| Formula | Space group | Theory | O 2p orbital occupancy per atom | Centre of gravity of the occupied O 2p states with respect to the top of the valence band [eV] |
|---|---|---|---|---|
| AlTa3(PO4)6 | R3 | r²SCAN | 5.0 | -3.07 |